| Compound | Symmetry | Functional | Result |
|---|---|---|---|
| V8W5 | R-3m, #166 | DFT-r2SCAN | D(E_F) with spin-orbit interaction 0.55 per eV per atom; cohesive energy with SOC 5.74 eV per atom |
| Ni3AuZn2 | P4/mmm, #123 | DFT-r2SCAN | D(E_F) with spin-orbit interaction 0.41 per eV per atom |
| Hg2TlBr | Cmcm, #63 | r²SCAN+rVV10 | D(E_F) with spin-orbit interaction 0.11 per eV per atom |
| Ca2MgPtO6 | P21/c, #14 | DFT-r2SCAN | D(E_F) with spin-orbit interaction 0.33 per eV per atom; cohesive energy with SOC 4.94 eV per atom |
| LaPtAg | Pmma, #51 | DFT-r2SCAN | D(E_F) with spin-orbit interaction 0.64 per eV per atom |
| Y6AsTe3Se2 | C2/m, #12 | r²SCAN+rVV10 | D(E_F) with spin-orbit interaction 0.36 per eV per atom |
| Ti8ZnBi2 | C2/m, #12 | DFT-r2SCAN | D(E_F) with spin-orbit interaction 0.54 per eV per atom |
| Y3Fe2Ir4 | P-1, #2 | DFT-r2SCAN | D(E_F) with spin-orbit interaction 0.61 per eV per atom; cohesive energy with SOC 5.93 eV per atom |